When Ga2TiMg in P4/mmm, No. 123 is calculated with PET-MAD-S 1.6 (machine-learned potential), the unit cell volume is 65.34 Å³ and the number of formula units Z is 1.
We ran MACE-MPA-0 (machine-learned potential) on SnBa2O2S2 in P2_1/m, No. 11 and found that its volume of the conventional unit cell (14 atoms) is 344.3 Å³ and its volume per atom is 24.60 Å³.